Formula  Functional  Energy relative to the initial configuration [eV]
Si: silicon with 1 B added and 3 Si removed, in charge state −2, structure 019d5e  Ours   (PBEsol)  0.02